DFT results

At the r²SCAN and r²SCAN+rVV10 level, Cu2Ga2Te3S in C2 shows a largest linear electro-optic coefficient of 6.30 pm/V, a max. electro-optic FOM (n³r) of 216 pm/V and a maximum electro-optic figure of merit n³r/ε (ε along the field) of 16.9 pm/V.
According to r²SCAN+SOC, holes in As2P in C2/m (remark: The undoped crystal's own electrons and holes change the coefficient by 10 μV/K or more up to 10¹⁸ per cm³ at 900 K, and the second set's often at heavier doping and lower temperature too. Those values hang on the gap, and on giving electrons and holes the same relaxation time. r2SCAN usually makes a gap too narrow. HSE06 gives these bands a gap of 1.47 eV) has a Seebeck coefficient (1e+18 cm⁻³ doping, 300 K) of 531 μV/K, a Seebeck coefficient (1e+19 cm⁻³ doping, 300 K) of 335 μV/K, a Seebeck coefficient (1e+20 cm⁻³ doping, 300 K) of 158 μV/K and a Seebeck coefficient (1e+21 cm⁻³ doping, 300 K) of 44 μV/K.
According to DFT-r2SCAN, Ca2IrNi3P4 in P-4m2 has a lattice parameter along the a axis of 3.968 Å, a unit-cell parameter c of 9.335 Å, a calculated density of 6.465 g/cm3, an avg. NN distance r_NN of 2.433 Å, a shortest P nearest-neighbour distance of 2.265 Å and a distance from phosphorus to the furthest atom in its first coordination sphere of 2.374 Å.
According to PET-OMat-S (machine-learned potential), Nb3VMo4 in P4/mmm has a V/N of 16.3 A^3/atom.